Calculated properties

## Nb3As2Se5 in I-43m, #217
DFT-HSE06 results
volume per atom: 18.7 Å3/atom